Dy₃FeGaS₇ (space group P6₃)
functional: r²SCAN
average iron spin moment with its induced spin polarisation included: 3.88 μB

MnAlO(PO₄) (space group P2₁/c)
functional: r²SCAN+U
average manganese spin moment with its induced spin polarisation included: 5 μB

Y2TiTe4 (space group C2/m)
functional: r²SCAN
average titanium spin moment with its induced spin polarisation included: 1.79 μB

NaTcF₅ (space group C2/c)
functional: r²SCAN
average technetium spin moment with its induced spin polarisation included: 3 μB

PbVTeO₆ (space group P-31c)
functional: r²SCAN
average vanadium spin moment with its induced spin polarisation included: 1 μB

CoGaAlS₄ (space group P4₁22)
functional: r²SCAN
average cobalt spin moment with its induced spin polarisation included: 2.93 μB

Sr₃Fe₂TeO₉ (space group P-3c1)
functional: r²SCAN
average iron spin moment with its induced spin polarisation included: 4.7 μB

Rb₆PaO₆ (space group R-3)
functional: r²SCAN
average oxygen spin moment with its induced spin polarisation included: 0.17 μB

LiFeAs2O7 (space group C2)
functional: r²SCAN+U
average iron spin moment with its induced spin polarisation included: 5 μB

WBr2Cl2 (space group C2/m)
functional: r²SCAN+U+rVV10
average tungsten spin moment with its induced spin polarisation included: 2 μB

Tl₃Bi₂TiTe₆ (space group C2/m)
functional: r²SCAN+rVV10
average titanium spin moment with its induced spin polarisation included: 1 μB

AcAlRuO6 (space group P-31c)
functional: r²SCAN
average ruthenium spin moment with its induced spin polarisation included: 1.92 μB

Eu2Mg(BO3)2 (space group C2/m)
functional: r²SCAN+U
average europium spin moment with its induced spin polarisation included: 7 μB

NaSn₂MoF₈ (space group P-1)
functional: r²SCAN+U
average molybdenum spin moment with its induced spin polarisation included: 3 μB

Sr₃CuMnO₆ (space group C2/c)
functional: r²SCAN+U
average copper spin moment with its induced spin polarisation included: 1 μB
average manganese spin moment with its induced spin polarisation included: 3 μB

Zr₆CrSi₂ (space group P-62m)
functional: r²SCAN
remark: With all its spins parallel, the crystal lies 6.9 meV per spin above this order in r2SCAN, which is far less than in the model. So its spins don't follow the model, and none of these values can be relied on
average chromium spin moment with its induced spin polarisation included: 1.68 μB

CrAl (space group P4/nmm)
functional: r²SCAN
remark: The state that began with all its spins parallel has lost its moments, and lies 138 meV per spin above this order in r2SCAN, which is far less than parallel spins do in the model. So its spins don't follow the model, and none of these values can be relied on
average chromium spin moment with its induced spin polarisation included: 2.01 μB

Y₃OsO₇ (space group C222₁)
functional: r²SCAN
average osmium spin moment with its induced spin polarisation included: 2.85 μB

Ba₄Fe₂WMoO₁₂ (space group C2)
functional: r²SCAN+U
average iron spin moment with its induced spin polarisation included: 4 μB

KAgMnI₄ (space group I-4)
functional: r²SCAN+U+rVV10
average manganese spin moment with its induced spin polarisation included: 5 μB

LaMnNiGe₂ (space group I-4m2)
functional: r²SCAN
average manganese spin moment with its induced spin polarisation included: 4.09 μB

Sr2EuSbBr3 (space group P4/mmm)
functional: r²SCAN+U
average europium spin moment with its induced spin polarisation included: 6.98 μB

Ca2ZrVO6 (space group C2/m)
functional: r²SCAN+U
average vanadium spin moment with its induced spin polarisation included: 1 μB

BaNi₂Rh (space group R3m)
functional: r²SCAN
average rhodium spin moment with its induced spin polarisation included: 0.40 μB

MgMnV₂O₆ (space group C2/c)
functional: r²SCAN+U
average manganese spin moment with its induced spin polarisation included: 5 μB
average vanadium spin moment with its induced spin polarisation included: 1 μB

IrF4 (space group Fdd2)
functional: r²SCAN
average iridium spin moment with its induced spin polarisation included: 1 μB

AgNiPd2O6 (space group C2/m)
functional: r²SCAN
average nickel spin moment with its induced spin polarisation included: 1 μB

SrCuCrTe₃ (space group P2₁/m)
functional: r²SCAN+rVV10
average chromium spin moment with its induced spin polarisation included: 3 μB

AgPtF₄ (space group I4/mcm)
functional: r²SCAN
average platinum spin moment with its induced spin polarisation included: 1 μB

SrLaCoRuO₆ (space group Pc)
functional: r²SCAN+U
average cobalt spin moment with its induced spin polarisation included: 3 μB
average ruthenium spin moment with its induced spin polarisation included: 3 μB

Ag5Co3F12 (space group P-62m)
functional: r²SCAN
average cobalt spin moment with its induced spin polarisation included: 3.32 μB

antiperovskite Co₃AlC
functional: r²SCAN
average cobalt spin moment with its induced spin polarisation included: 0.96 μB